Computed values

Formula	Symmetry	Theory	Result
Cd2SiO4 (cadmium orthosilicate)	R-3, rhombohedral	r²SCAN+rVV10	cell volume V (hexagonal axes, 126 atoms) 1730 Å³; volume per atom 13.73 Å³
C2H6N4Se2	P21/c, monoclinic	rev-vdW-DF2	volume of the conventional unit cell 319.0 Å³; number of formula units Z 2; volume per atom 11.39 Å³
ScZrV2P2	I4mm	r2SCAN meta-GGA	cell volume 184.1 Å³; number of formula units Z 2
BiSbSeTe2	R3m	PBE+D3(BJ)	cell volume V (hexagonal axes, Z = 3) 459.8 Å³